DFT results

[HSE06] HBiSe2O6, neutral vacant Se site (site 1 of 2) in a sheet, 30-atom supercell: geometric thickness (center to center of the outermost atoms) = 5.211 Å, mean outward NN displacement Δr around the defect = -0.359 Å, largest displacement of a host atom = 1.354 Å